Calculated properties

Fm-3m Ir(111) on P63mc InN(0001)A
functional: r2SCAN+rVV10
smallest cross-interface atomic separation: 1.95 Å
interfacial dipole: 0.707 eV

SiO2(101) (P43212)/YNiBi(110) junction
functional: r2SCAN+rVV10
smallest cross-interface atomic separation: 2.12 Å

Re(10-11)/Bi12GeO20(110) junction
functional: r2SCAN+rVV10
smallest cross-interface atomic separation: 1.99 Å
interfacial dipole: 1.13 eV

CoSn2(110)/MoO3(100) junction
functional: r2SCAN+rVV10
smallest cross-interface atomic separation: 1.89 Å
interfacial dipole: -2.15 eV

ScAl3(111)/Cu2CdSnS4(103) junction, lattice match 3
functional: r2SCAN+rVV10
smallest cross-interface atomic separation: 2.30 Å
interfacial dipole: -0.886 eV

LiPd(0001)/Ge2Sb2Te5(0001) junction
functional: r2SCAN+rVV10
smallest cross-interface atomic separation: 2.63 Å
interfacial dipole: 0.67 eV

ZrTe(10-11)/δ-NbN(100) junction, lattice match 2
functional: r2SCAN+rVV10
smallest cross-interface atomic separation: 2.15 Å

NiS(10-11)/SnS2(0001) junction
functional: r2SCAN+rVV10
smallest cross-interface atomic separation: 2.23 Å
interfacial dipole: 0.01 eV

P63/mmc Co(0001) on Fm-3m MgO(100)
functional: r2SCAN+rVV10
smallest cross-interface atomic separation: 2.30 Å
interfacial dipole: 1.90 eV

Rh2P(110)/InS(100) junction
functional: r2SCAN+rVV10
smallest cross-interface atomic separation: 2.42 Å
interfacial dipole: -0.94 eV

I4/mmm In(101) on I4/mcm KInTe2(100)
functional: r2SCAN+rVV10
smallest cross-interface atomic separation: 3.20 Å
interfacial dipole: -0.164 eV

Ti3AlN(100)/BaSnO3(100) junction, lattice match 3
functional: r2SCAN+rVV10
smallest cross-interface atomic separation: 1.80 Å
interfacial dipole: 0.326 eV